First-principles data

- C16H13FO2S [P-1]: r2SCAN+rVV10 shifted to the HSE06 gap long-wavelength refractive index 1.87, high-frequency dielectric constant 3.48, real refractive index (589 nm) 1.95, Δn(λ → ∞) 0.524, birefringence Δn at 589 nm 0.663, constringence 12